Computed values

crystal & space group & functional & remark & result \\
\hline
BaSrAl4O8 & Imm2 & DFT-r2SCAN & - & mean on-site interatomic force constant (IFC) for Ba 76 N/m; mean on-site interatomic force constant (IFC) for Sr 121 N/m; mean on-site interatomic force constant (IFC) for Al 474 N/m; mean on-site interatomic force constant (IFC) for O 269 N/m \\
Ru$_{8}$Ir & I4/mmm & DFT-r2SCAN & - & magnetic moment 0.9 μ_B/atom \\
vanadium disulfide & P6$_{3}$mc & r2SCAN+rVV10 & - & normalized volume derivative of the magnetic moment, (V/M)(dM/dV) 0.46; hydrostatic bulk modulus 33.5 GPa \\
Zr$_{3}$Fe$_{8}$Ga & R3m & DFT-r2SCAN & - & average Bader volume per Zr atom 14.1 Å3; average Bader volume per Fe atom 14.2 Å3; average Bader volume per Ga atom 16.3 Å3 \\
Mg$_{3}$AgAu$_{12}$ & P4/mmm & DFT-r2SCAN & - & intensity reflection coefficient at 450 nm 50 %; intensity reflection coefficient at 550 nm 65 %; intensity reflection coefficient at 633 nm 81 %; intensity reflection coefficient at 650 nm 84 % \\
Ag(100) [Fm-3m] on top of KHgF$_{3}$(100) [Pm-3m] & - & r2SCAN+rVV10 & this method failed a lab check: work of separation & work of separation 1.58 J/m2 \\
Cs4Rb3NaBr8 & R-3m & r2SCAN+rVV10 & - & valence-band hole effective mass within the ab plane 4.1 m0; m$_{h}$* (∥ c) 4.3 m0 \\
Ta$_{3}$NbTi$_{2}$C$_{6}$ & P3m1 & DFT-PBEsol & - & mean atomic volume 11 Å3/atom \\